Crystal & Space group & Functional & Theoretical band gap [eV] \\
\hline
NaAl(SO4)2 & C2/m & HSE06 & 7.80 \\
Ga$_{2}$GeS$_{4}$ & P$\bar{3}$m1, No. 164 & HSE06 & 1.53 \\